Computed values

Task: estimate the DFT (PBE) result for MoCrSi2 (#4) (remark: another spin order may be lower).
Answer: net magnetic moment 1.06 μB/formula unit

Q: What does DFT (r2SCAN) give for CsFeOSe (#46)?
A: The net magnetic moment is 0.00 μB/formula unit.

Task: estimate the DFT (r2SCAN) result for TlAs (P-3m1).
Answer: net magnetic moment 0.00 μB/formula unit

Task: estimate the DFT (PBE) result for TiTaAlB6 (#187).
Answer: net magnetic moment 0.00 μB/formula unit

Q: What does DFT (PBE) give for TaRe2SnSe3S5 (#156)?
A: The net magnetic moment is 0.09 μB/formula unit.

Q: What does r2SCAN+rVV10 give for scandium sesquitelluride (Sc2Te3) (#12)?
A: The net magnetic moment is 0.00 μB/formula unit.

Q: What does DFT (r2SCAN) give for TiNb6MoC8 (#225)?
A: The net magnetic moment is 0.00 μB/formula unit.

Q: What does optB86b-vdW give for Ti2AgHg (#123) (remark: the magnetic order is undecided)?
A: The net magnetic moment is 0.13 μB/formula unit.

Q: What does revPBE give for MnFe6Co (#139) (remark: another spin order may be lower)?
A: The net magnetic moment is 17.49 μB/formula unit.

Task: estimate the DFT (r2SCAN) result for Fe14AlSn (Cmmm) (remark: another spin order may be lower).
Answer: net magnetic moment 36.73 μB/formula unit

Task: estimate the DFT (r2SCAN) result for Co5GaC2 (#71) (remark: doubtful: it relaxed to a cell whose proportions differ from the given one's by over 8%).
Answer: net magnetic moment 0.00 μB/formula unit

Task: estimate the DFT (r2SCAN) result for SrI2 (Pnma).
Answer: net magnetic moment 0.00 μB/formula unit

Q: What does DFT (r2SCAN) give for V7Zn (#166) (remark: the magnetic order is undecided)?
A: The net magnetic moment is 0.47 μB/formula unit.

Task: estimate the r2SCANh result for KMnS2 (#2).
Answer: net magnetic moment 0.00 μB/formula unit

Task: estimate the DFT (r2SCAN) result for K2Ba3O4 (#166).
Answer: net magnetic moment 0.00 μB/formula unit

Q: What does r2SCAN+D4 give for HS2O4Cl3 (#2)?
A: The net magnetic moment is 0.00 μB/formula unit.

Q: What does r2SCAN+rVV10 give for MgGaTeI2 (#160)?
A: The net magnetic moment is 0.00 μB/formula unit.

Q: What does optB86b-vdW give for CdCl2-type iron(II) chloride (remark: in its own antiferromagnetic order)?
A: The net magnetic moment is 0.00 μB/formula unit.

Task: estimate the DFT (r2SCAN) result for NbNi12Al3 (#123).
Answer: net magnetic moment 1.68 μB/formula unit

Q: What does r2SCAN+rVV10 give for Fe8Ga (#139)?
A: The net magnetic moment is 20.74 μB/formula unit.

Task: estimate the BLYP result for WCo5 (#65) (remark: another spin order may be lower).
Answer: net magnetic moment 3.64 μB/formula unit

Task: estimate the r2SCAN+U result for Cs3VF8 (#186).
Answer: net magnetic moment 0.00 μB/formula unit

Task: estimate the DFT (r2SCAN) result for Mn6Ge2CN (#115).
Answer: net magnetic moment 0.00 μB/formula unit

Q: What does hybrid DFT (HSE06) give for potassium germanium tribromide (KGeBr3) (#62)?
A: The net magnetic moment is 0.00 μB/formula unit.